Calculations on InAl$_3$P$_2$Sb$_2$ [Cm] with SCAN+rVV10 yield an average electron effective mass of 0.31 m₀.